Calculated properties

Crystal & Symmetry & Functional & Formation energy [eV per atom] & experimental value \\
\hline
GaF$_3$ (gallium(III) fluoride) & R-3c, rhombohedral & BLYP & -2.6 & formation enthalpy -1163 kJ/mol (hexagonal) \\